{"compound": "alpha-MnMoO4", "space_group": "C2/m", "method": "PBE0", "remark": "in its own antiferromagnetic order", "magnetic moment per formula unit [μB]": 0.00}
{"compound": "trigonal Re7CN2", "space_group": "P3m1, #156", "method": "r²SCAN", "magnetic moment per formula unit [μB]": 0.00}
{"compound": "cubic MnGa4", "space_group": "Im-3m, #229", "method": "optB88-vdW", "remark": "in its own antiferromagnetic order", "magnetic moment per formula unit [μB]": 0.00}
{"compound": "monoclinic CuTaWO7", "space_group": "P21/c, #14", "method": "r2SCAN+rVV10", "magnetic moment per formula unit [μB]": 0.00}
{"compound": "orthorhombic NaHS", "space_group": "Ama2, #40", "method": "r²SCAN", "magnetic moment per formula unit [μB]": 0.00}
{"compound": "tetragonal NaHg4F5", "space_group": "I4/mmm, #139", "method": "r²SCAN", "magnetic moment per formula unit [μB]": 0.00}
{"compound": "monoclinic ZnFeSi2O6", "space_group": "C2/c, #15", "method": "r2SCAN+U+rVV10", "magnetic moment per formula unit [μB]": 0.00}
{"compound": "orthorhombic Si2BC2P", "space_group": "Cmc21, #36", "method": "r2SCAN+rVV10", "magnetic moment per formula unit [μB]": 0.00}